We ran r2SCAN with HSE06 band edges on $\mathrm{La_{Ca}}$ in Ca$_{2}$PdO$_{4}$ (space group Pbam, no. 55) (remark: further charges may be stable) and found that its number of unpaired electrons (q = +1) is 0.00 and its number of unpaired electrons (q = 0) is 1.
We ran PBEsol on c-boron nitride ((111)-plane biaxial strain: +1%) and found that its static dielectric constant is 7.0. Experimentally, unstrained BN (zincblende, F-43m) has a static permittivity of 7.1.